Computed values

Sn4Co4ScGe2 [I-42m] | r2SCAN | scandium electric field gradient (Vzz) 3.81 ×10²¹ V/m² | (Vxx − Vyy)/Vzz at the Sc site 0.00 | Sc NQCC (absolute value) 20.3 MHz | max. NQR freq. (Sc) 4.34 MHz | cobalt electric field gradient (Vzz) -3.47 ×10²¹ V/m² | (Vxx − Vyy)/Vzz at the Co site 0.19
Be3SrO4 [P-62c] | r2SCAN | compression modulus 148 GPa
Zn3Ni6Co [P2_1/m] | r2SCAN | average Bader charge of Co 0.14 e | average Bader charge of Ni -0.15 e | average Bader charge of Zn 0.25 e
C8H12Cd2O11 [P-1] | r2SCAN+rVV10 | C44 24.6 GPa | C55 16.2 GPa | C66 15.8 GPa | C14 0.3 GPa | C15 -14.5 GPa | C16 0.5 GPa